First-principles data

Zn2SrO3 in Immm, No. 71, cobalt dopant on a zinc site, in the growth that favours it most by r2SCAN with HSE06 band edges (remark: further charges may be stable) => charge-state +1 formation energy (E_F at the VB maximum) -1.42 eV, charge-state -1 formation energy (E_F at the VB maximum) 3.55 eV
Sr2P2S6 in P21/c, interstitial H, in the growth that favours it most by r2SCAN with HSE06 band edges => charge-state +1 formation energy (E_F at the VB maximum) -0.33 eV, charge-state 0 formation energy (E_F at the VB maximum) 2.29 eV, charge-state -1 formation energy (E_F at the VB maximum) 4.34 eV
orthorhombic Ca2Ge, vanadium dopant on a calcium site, site 4c at 0.15 0.25 0.58, in the growth that favours it most by r2SCAN with HSE06 band edges => charge-state +3 formation energy (E_F at the VB maximum) 1.55 eV, charge-state +2 formation energy (E_F at the VB maximum) 1.28 eV, charge-state +1 formation energy (E_F at the VB maximum) 1.11 eV, charge-state 0 formation energy (E_F at the VB maximum) 1.27 eV, charge-state -1 formation energy (E_F at the VB maximum) 1.86 eV, charge-state -2 formation energy (E_F at the VB maximum) 2.73 eV
Cu2SiTe3 in Cc, interstitial Si, in the growth that favours it most by r2SCAN+rVV10 with HSE06 band edges => charge-state +2 formation energy (E_F at the VB maximum) 1.98 eV, charge-state 0 formation energy (E_F at the VB maximum) 2.43 eV, charge-state -2 formation energy (E_F at the VB maximum) 4.06 eV